With PET-OMat-S+D3(BJ) (machine-learned potential), we obtain for Ca<sub>2</sub>Mg<sub>4</sub>S<sub>3</sub>Se<sub>3</sub> in P2/m (SL with (m, n) = (1, 1)) a Voigt–Reuss–Hill shear modulus of 45.98 GPa, an E<sub>Hill</sub> of 112.0 GPa, a ν<sub>VRH</sub> of 0.218, an isotropic aggregate V<sub>P</sub> of 6.045 km s⁻¹, a polycrystalline transverse sound velocity of 3.630 km s⁻¹ and a Debye characteristic temperature from elastic data of 438.6 K.

Calculations on CdZn3Te4 in I-42m with r²SCAN+rVV10 yield a net magnetization of 0.0 Bohr magnetons per atom.

With HSE, we obtain for RhSc<sub>3</sub>Zn<sub>2</sub> in P4/mmm a calculated bandgap energy of 0.0 eV.

Calculations on GaHfMn in P6<sub>3</sub>/mmc with r²SCAN yield a ⟨q<sub>Bader</sub>⟩(Hf) of 1.18 e, a ⟨q<sub>Bader</sub>⟩(Mn) of -0.15 e and a ⟨q<sub>Bader</sub>⟩(Ga) of -1.02 e.

Calculations on MgNiPtZn in F-43m with GGA-PBEsol yield a lowest ω<sub>opt</sub>(Γ) (< 0 if imaginary) of 133.2 cm⁻¹.

With HSE, we obtain for PbMg6O8 in Fm-3m a calculated bandgap energy of 3.8 eV.

Calculations on PdPt<sub>5</sub>Rh<sub>4</sub> in P4/mmm with r²SCAN yield a mean ε2 over 800–2500 nm (interband only, no Drude term) of 80.

Calculations on NiPSn in F-43m with LDA yield a lowest ω<sub>opt</sub>(Γ) (< 0 if imaginary) of 147.8 cm⁻¹.